DFT results

V2W4CN [P-3m1] | PBEsol+DMFT | γel: 18.112 mJ/(mol K²)
(11-20) NiBa2P surface [R3m], 6.1 Å slab | PBEsol+DMFT | γel: 8.296 mJ/(mol K²)
Ti2VB2 [Immm] | r2SCAN meta-GGA | E_hull: 99 meV/atom | atomisation energy per atom: 5.93 eV/atom | density of states at the Fermi energy: 0.58 per eV per atom | band value of the electronic specific heat coefficient: 6.80 mJ/(mol K²) | ρ: 4.96 g/cm3
NiBa3O4 [R-3] | r2SCAN+U | entropy of lattice vibrations at 50 K: 30.4 J/(mol K) | entropy of lattice vibrations at 100 K: 89.6 J/(mol K) | entropy of lattice vibrations at 200 K: 186.4 J/(mol K) | entropy of lattice vibrations at 298 K: 254.4 J/(mol K) | entropy of lattice vibrations at 600 K: 384.8 J/(mol K) | entropy of lattice vibrations at 1000 K: 484.8 J/(mol K)